Simulation summary

| Crystal | Symmetry | Functional | Reflectance (λ = 450 nm) [%] | Reflectance (λ = 550 nm) [%] | Reflectance (λ = 633 nm) [%] | Reflectance (λ = 650 nm) [%] |
|---|---|---|---|---|---|---|
| monoclinic Cu5Au2Zn5 | C2/m, #12 | r2SCAN | 54 | 64 | 85 | 87 |
| monoclinic Sc2VC2 | C2/c, #15 | r2SCAN | 41 | 36 | 33 | 33 |
| Tm3InN | Pm-3m | r2SCAN | 47 | 52 | 54 | 53 |
| orthorhombic Ca3Mg9Rh2 | Immm, #71 | r2SCAN | 64 | 65 | 71 | 72 |
| tetragonal Ba5Rh2Ag | I4/mcm, #140 | r2SCAN | 52 | 49 | 53 | 52 |
| tetragonal CaTiPt2 | P4/mmm, #123 | r2SCAN | 42 | 56 | 57 | 56 |
| hexagonal ThBeSn | P63/mmc, #194 | r2SCAN | 46 | 47 | 49 | 51 |
| trigonal ScNiPtGa | P-3m1, #164 | r2SCAN | 45 | 50 | 57 | 57 |
| tetragonal Ca2AuZn4Ge3 | P-4m2, #115 | r2SCAN | 53 | 49 | 43 | 43 |
| tetragonal Ba2Zn3Ga5 | P-4m2, #115 | r2SCAN | 56 | 58 | 59 | 60 |
| hexagonal BaPdZn | P63/mmc, #194 | r2SCAN | 45 | 54 | 55 | 55 |
| rhombohedral LaPd4In2Ga | R-3m, #166 | r2SCAN | 41 | 46 | 65 | 68 |
| Sr6Sb2ON | Fm-3m | r²SCAN+rVV10 | 29 | 21 | 13 | 12 |
| orthorhombic SrRh2Ga3 | Cmcm, #63 | r2SCAN | 44 | 52 | 58 | 60 |
| rhombohedral Pd6Ag2BAs | R-3, #148 | r2SCAN | 53 | 54 | 54 | 55 |
| CoNi2PdN | P4/mmm | r2SCAN | 41 | 50 | 54 | 54 |
| Zr3Au2Zn9 | Immm | r2SCAN | 45 | 54 | 57 | 57 |
| hexagonal Mg3Rh2AgIn3 | P-62m, #189 | r2SCAN | 49 | 46 | 57 | 58 |
| hexagonal La2Mg6Ge3 | P-62m, #189 | r2SCAN | 54 | 58 | 62 | 61 |
| Mn2N | P42/mnm | r2SCAN | 42 | 46 | 47 | 48 |
| TiSbS4 | C2/m | r²SCAN+rVV10 | 26 | 26 | 30 | 32 |
| orthorhombic CoSeI | Pmmn, #59 | r²SCAN+rVV10 | 35 | 39 | 41 | 41 |
| monoclinic silicon monoselenide | C2, #5 | r²SCAN+rVV10 | 23 | 23 | 22 | 22 |
| Nb12Au3Al | Pmmm | r2SCAN | 61 | 63 | 65 | 65 |
| monoclinic Mg4Pt2Ga3 | C2/m, #12 | r2SCAN | 56 | 63 | 64 | 64 |
| Rh5InAl4 | P4/mmm | r2SCAN | 44 | 48 | 51 | 52 |
| Sr2RhPdAl4 | Amm2 | r2SCAN | 37 | 47 | 60 | 61 |
| tetragonal Y5Ir4Ag | P4/mmm, #123 | r2SCAN | 35 | 49 | 67 | 69 |
| Y2FeCo3 | P63/mmc | r2SCAN | 54 | 54 | 59 | 59 |
| hexagonal GaMo3Te3 | P63/m, #176 | r²SCAN+rVV10 | 51 | 50 | 51 | 50 |
| tetragonal Y4Ni3Bi8 | P-4m2, #115 | r²SCAN+rVV10 | 46 | 49 | 50 | 53 |
| tetragonal Ta2MnRu | P4/mmm, #123 | r2SCAN | 57 | 56 | 54 | 53 |